First-principles data

With r2SCAN meta-GGA, we obtain for Ti2InAl (space group P4/mmm) a Ti–Al nearest-neighbor distance of 2.81 Å and a closest In–In contact distance of 2.90 Å.